We ran r²SCAN on IrNi<sub>3</sub> [I4/mmm] and found that its unscreened plasma energy of free electrons is 5.42 eV, its least unscreened plasma energy over polarisations is 4.08 eV, its plasmonic quality −ε1/ε2 at 633 nm is 0.49, its sunlight absorbed by an opaque piece is 28 %, its daylight through a 10 nm film is 14 % and its width of hyperbolic range is 0.00 eV.

When AlGaNi [Pnma] is calculated with r²SCAN, the volume is 14.6 Å³ per atom.